DFT results

1. beta-calcium tetraborate, temperature: 300: DFT-HSE06 c-axis κl at T = 300 K obtained by solving the BTE at the HSE06 level 9.90 W/m·K
2. chalcopyrite CuBS₂, temperature: 300: DFT-HSE06 c-axis κl at T = 300 K obtained by solving the BTE at the HSE06 level 12.06 W/m·K
3. rock-salt CaO in Fm-3m, temperature: 300: DFT-HSE06 c-axis κl at T = 300 K obtained by solving the BTE at the HSE06 level 25.44 W/m·K [experiment: thermal conductivity = 14 W/(m K) (ceramic, pore-free)]
4. Ba2 O5 Sc2 in Ima2, temperature: 300: DFT-HSE06 c-axis κl at T = 300 K obtained by solving the BTE at the HSE06 level 3.37 W/m·K